TiSc₄O₄Se₄ in C2/m | r2SCAN with spin–orbit coupling | SOC-induced valence-band spin splitting: 0.00 meV | spin-splitting parameter α of the valence band: 0.00 eV Å | spin splitting of the conduction band: 0.00 meV | k-linear conduction-band spin-splitting coefficient: 0.00 eV Å
PdAg₂F₆ in P4₂/mnm | r2SCAN with spin–orbit coupling | SOC-induced valence-band spin splitting: 0.00 meV | spin-splitting parameter α of the valence band: 0.00 eV Å | spin splitting of the conduction band: 0.00 meV | k-linear conduction-band spin-splitting coefficient: 0.00 eV Å
MoKRbS₄ in P2₁/m | r2SCAN with spin–orbit coupling | SOC-induced valence-band spin splitting: 0.00 meV | spin-splitting parameter α of the valence band: 0.00 eV Å | spin splitting of the conduction band: 0.00 meV | k-linear conduction-band spin-splitting coefficient: 0.00 eV Å
C₃H₁₂N₁₂O₂ in P1̄ | r2SCAN with spin–orbit coupling | SOC-induced valence-band spin splitting: 0.00 meV | spin-splitting parameter α of the valence band: 0.00 eV Å | spin splitting of the conduction band: 0.00 meV | k-linear conduction-band spin-splitting coefficient: 0.00 eV Å
C16H22N2O5 in P1 | r2SCAN with spin–orbit coupling | SOC-induced valence-band spin splitting: 0.00 meV | spin splitting of the conduction band: 0.00 meV
double perovskite TaInCa₂O₆ | r2SCAN with spin–orbit coupling | SOC-induced valence-band spin splitting: 0.00 meV | spin-splitting parameter α of the valence band: 0.00 eV Å | spin splitting of the conduction band: 0.00 meV | k-linear conduction-band spin-splitting coefficient: 0.00 eV Å
Sn₂BaS₄ in Pnma | r2SCAN with spin–orbit coupling | SOC-induced valence-band spin splitting: 0.00 meV | spin-splitting parameter α of the valence band: 0.00 eV Å | spin splitting of the conduction band: 0.00 meV | k-linear conduction-band spin-splitting coefficient: 0.00 eV Å
Bi2ZnSe4 in C2/m | r2SCAN with spin–orbit coupling | SOC-induced valence-band spin splitting: 0.00 meV | spin-splitting parameter α of the valence band: 0.00 eV Å | spin splitting of the conduction band: 0.00 meV | k-linear conduction-band spin-splitting coefficient: 0.00 eV Å
SbICl₆ in P1̄ | r2SCAN with spin–orbit coupling | SOC-induced valence-band spin splitting: 0.00 meV | spin-splitting parameter α of the valence band: 0.00 eV Å | spin splitting of the conduction band: 0.00 meV | k-linear conduction-band spin-splitting coefficient: 0.00 eV Å
orthorhombic MgCsH₃ | r2SCAN with spin–orbit coupling | SOC-induced valence-band spin splitting: 0.00 meV | spin-splitting parameter α of the valence band: 0.00 eV Å | spin splitting of the conduction band: 0.00 meV | k-linear conduction-band spin-splitting coefficient: 0.00 eV Å
C₄H₁₀Hg₂O₆P₂ in P2₁/c | r2SCAN with spin–orbit coupling | SOC-induced valence-band spin splitting: 0.00 meV | spin-splitting parameter α of the valence band: 0.00 eV Å | spin splitting of the conduction band: 0.00 meV | k-linear conduction-band spin-splitting coefficient: 0.00 eV Å
CeKCl₅ in C2/c | r2SCAN with spin–orbit coupling | SOC-induced valence-band spin splitting: 0.00 meV | spin-splitting parameter α of the valence band: 0.00 eV Å | spin splitting of the conduction band: 0.00 meV | k-linear conduction-band spin-splitting coefficient: 0.00 eV Å
Rb2CaSn2S4 in C2/m | r2SCAN with spin–orbit coupling | SOC-induced valence-band spin splitting: 0.00 meV | spin-splitting parameter α of the valence band: 0.00 eV Å | spin splitting of the conduction band: 0.00 meV | k-linear conduction-band spin-splitting coefficient: 0.00 eV Å
Mg₂SrF₆ in P3̄1m | r2SCAN with spin–orbit coupling | SOC-induced valence-band spin splitting: 0.00 meV | spin-splitting parameter α of the valence band: 0.00 eV Å | spin splitting of the conduction band: 0.00 meV | k-linear conduction-band spin-splitting coefficient: 0.00 eV Å
C₉H₈Cl₂O in P2₁/c | r2SCAN with spin–orbit coupling | SOC-induced valence-band spin splitting: 0.00 meV | spin-splitting parameter α of the valence band: 0.00 eV Å | spin splitting of the conduction band: 0.00 meV | k-linear conduction-band spin-splitting coefficient: 0.00 eV Å
V₂Bi₄O₁₁ in Cm | r2SCAN with spin–orbit coupling | SOC-induced valence-band spin splitting: 8 meV | spin-splitting parameter α of the valence band: 0.18 eV Å | spin splitting of the conduction band: 120 meV
Cs8Br3Cl4F in C2/m | r2SCAN with spin–orbit coupling | SOC-induced valence-band spin splitting: 0.00 meV | spin-splitting parameter α of the valence band: 0.00 eV Å | spin splitting of the conduction band: 0.00 meV | k-linear conduction-band spin-splitting coefficient: 0.00 eV Å
C₁₀H₈N₄O₂ in P2₁/c | r2SCAN with spin–orbit coupling | SOC-induced valence-band spin splitting: 0.00 meV | spin-splitting parameter α of the valence band: 0.00 eV Å | spin splitting of the conduction band: 0.00 meV | k-linear conduction-band spin-splitting coefficient: 0.00 eV Å
BaCsSbF₆ in P3 | r2SCAN with spin–orbit coupling | SOC-induced valence-band spin splitting: 2 meV | spin splitting of the conduction band: 60 meV | k-linear conduction-band spin-splitting coefficient: 0.24 eV Å
Sr₄N₂Se in Cmcm | r2SCAN with spin–orbit coupling | SOC-induced valence-band spin splitting: 0.00 meV | spin-splitting parameter α of the valence band: 0.00 eV Å | spin splitting of the conduction band: 0.00 meV | k-linear conduction-band spin-splitting coefficient: 0.00 eV Å
AgKSiAs₂ in Cmme | r2SCAN with spin–orbit coupling | SOC-induced valence-band spin splitting: 0.00 meV | spin-splitting parameter α of the valence band: 0.00 eV Å | spin splitting of the conduction band: 0.00 meV | k-linear conduction-band spin-splitting coefficient: 0.00 eV Å
CsRb3K2I6 in C2/m | r2SCAN with spin–orbit coupling | SOC-induced valence-band spin splitting: 0.00 meV | spin-splitting parameter α of the valence band: 0.00 eV Å | spin splitting of the conduction band: 0.00 meV | k-linear conduction-band spin-splitting coefficient: 0.00 eV Å
Y4Se5S in C2/m | r2SCAN with spin–orbit coupling | SOC-induced valence-band spin splitting: 0.00 meV | spin-splitting parameter α of the valence band: 0.00 eV Å | spin splitting of the conduction band: 0.00 meV | k-linear conduction-band spin-splitting coefficient: 0.00 eV Å
Tl₄FrF₅ in C2/m | r2SCAN with spin–orbit coupling | SOC-induced valence-band spin splitting: 0.00 meV | spin-splitting parameter α of the valence band: 0.00 eV Å | spin splitting of the conduction band: 0.00 meV | k-linear conduction-band spin-splitting coefficient: 0.00 eV Å